Calculated properties

At the r²SCAN level, La4CoAg3 (P4/mmm, tetragonal) shows an energy above hull of 38 meV/atom, a cohesive energy of 3.81 eV/atom, a states at Fermi level of 0.86 per eV per atom, an unenhanced Sommerfeld coefficient of 16.24 mJ/(mol K²) and a density of 7.36 g/cm³.
According to r²SCAN, Sc5Mg4Ga (P4/mmm, tetragonal) has an energy above hull of 22 meV/atom, a cohesive energy of 3.15 eV/atom, a states at Fermi level of 0.80 per eV per atom, an unenhanced Sommerfeld coefficient of 18.9 mJ/(mol K²) and a density of 2.93 g/cm³.
According to r²SCAN, Y6CoSn2 (Imm2, orthorhombic) has an energy above hull of 52 meV/atom, a cohesive energy of 4.49 eV/atom, a states at Fermi level of 0.39 per eV per atom, an unenhanced Sommerfeld coefficient of 8.28 mJ/(mol K²), a density of 5.56 g/cm³ and a formation energy with spin-orbit coupling of -0.494 eV/atom.
At the r²SCAN level, ordered Mg2In0.5Ga0.5 (P4/mmm, tetragonal) shows an energy above hull of 61 meV/atom, a cohesive energy of 2.10 eV/atom, a states at Fermi level of 0.42 per eV per atom, an unenhanced Sommerfeld coefficient of 2.94 mJ/(mol K²) and a density of 3.23 g/cm³.
At the r²SCAN level, TiRh5P (P4/mmm) shows an energy above hull of 24 meV/atom, a cohesive energy of 5.76 eV/atom, a states at Fermi level of 0.52 per eV per atom, an unenhanced Sommerfeld coefficient of 8.61 mJ/(mol K²) and a density of 10.06 g/cm³.
At the r²SCAN level, NiPd3P2 (Ibam, orthorhombic) shows an energy above hull of 79 meV/atom, a cohesive energy of 4.39 eV/atom, a states at Fermi level of 0.53 per eV per atom, an unenhanced Sommerfeld coefficient of 7.44 mJ/(mol K²) and a density of 8.65 g/cm³.
At the r²SCAN level, Y4C2TeSe (P-6m2, hexagonal) shows an energy above hull of 10 meV/atom, a cohesive energy of 5.80 eV/atom, a states at Fermi level of 0.10 per eV per atom, an unenhanced Sommerfeld coefficient of 1.92 mJ/(mol K²), a density of 5.69 g/cm³ and a formation energy with spin-orbit coupling of -1.239 eV/atom.
According to r²SCAN, Hf2ZrPd4Sb4 (Pm, monoclinic) has an energy above hull of 97 meV/atom, a cohesive energy of 4.77 eV/atom, a states at Fermi level of 0.15 per eV per atom, an unenhanced Sommerfeld coefficient of 4.0 mJ/(mol K²), a density of 9.87 g/cm³ and a formation energy with spin-orbit coupling of -0.678 eV/atom.